Computed values

Cu2ZrF8 [I222], (011) surface, ending in F over CuF by r²SCAN -> F surface-atom displacement along the outward normal, referenced to the slab center -0.35 Å
LaPdSnGe [Cmcm], (010) surface, Sn-terminated, with La beneath by r²SCAN -> Sn surface-atom displacement along the outward normal, referenced to the slab center -0.02 Å
Cs<sub>2</sub>Al<sub>2</sub>O(PO<sub>4</sub>)<sub>2</sub> [P-1], (1-10) surface, O-terminated, with Cs and P beneath by r²SCAN -> O surface-atom displacement along the outward normal, referenced to the slab center -0.01 Å
Ba<sub>2</sub>CuF<sub>6</sub> [Cmce], (001) surface, terminated by half a layer of F, with F beneath by r²SCAN -> F surface-atom displacement along the outward normal, referenced to the slab center -0.08 Å